Simulation summary

1. BaSrScO3Cl (space group P-421m): r²SCAN net magnetic moment 0.00 μB per formula unit
2. cubic KAgPdF₆ (space group F-43m): r²SCAN net magnetic moment 0.00 μB per formula unit
3. orthorhombic FePdB (space group Ima2): GGA-PBE (remark: another spin order may be lower) net magnetic moment 2.40 μB per formula unit
4. orthorhombic Ba₄BiInO₈ (space group Cmmm): GGA-PBEsol net magnetic moment 0.00 μB per formula unit
5. monoclinic GeSbTe (space group C2/m): rev-vdW-DF2 net magnetic moment 0.00 μB per formula unit
6. hexagonal MnIn (space group P6/mmm): DFT-LDA (remark: another spin order may be lower) net magnetic moment 2.89 μB per formula unit
7. L21 Ni₂VGa: r²SCAN net magnetic moment 0.00 μB per formula unit
8. trigonal RuIrNi (space group P3m1): r²SCAN (remark: doubtful; another spin order may be lower) net magnetic moment 0.86 μB per formula unit
9. cubic CrAl (space group Pm-3m): DFT-LDA (remark: not the ground state) net magnetic moment 2.65 μB per formula unit
10. BiSb(AsO4)2 (space group Pm): r²SCAN net magnetic moment 0.00 μB per formula unit
11. orthorhombic lithium chloride monoammoniate (space group Cmc2₁): r²SCAN+rVV10 net magnetic moment 0.00 μB per formula unit
12. MgFeRh2 (space group Fm-3m): r²SCAN net magnetic moment 4.39 μB per formula unit
13. cubic rubidium hexafluoroniobate (space group Fm-3m): HSE net magnetic moment 0.00 μB per formula unit
14. Ca3La2Sb4 (space group P-3m1): r²SCAN+rVV10 net magnetic moment 0.00 μB per formula unit
15. triclinic CaMgMo₆Se₈ (space group P-1): r²SCAN net magnetic moment 0.00 μB per formula unit
16. orthorhombic MgCoGaO₄ (space group Imma): r²SCAN net magnetic moment 0.00 μB per formula unit
17. orthorhombic Sc₄SbSe₂ (space group Cmcm): r²SCAN net magnetic moment 0.00 μB per formula unit
18. monoclinic Cu₆Cd₅PtAl₆S₁₈ (space group Cm): r²SCANh net magnetic moment 0.00 μB per formula unit
19. NaTl2LaS3 (space group P21/m): r²SCAN+rVV10 net magnetic moment 0.00 μB per formula unit
20. CoVO2F2 (space group Ama2): r²SCAN (remark: another spin order may be lower) net magnetic moment 2.00 μB per formula unit
21. LaOS (space group C2/m): r²SCAN net magnetic moment 0.00 μB per formula unit
22. cubic WMnCrAl (space group F-43m): r²SCAN net magnetic moment 2.01 μB per formula unit
23. GeMoO4 (space group I41md): r²SCAN net magnetic moment 2.00 μB per formula unit
24. rhombohedral Hf₃N₂S (space group R-3m): r²SCAN net magnetic moment 0.00 μB per formula unit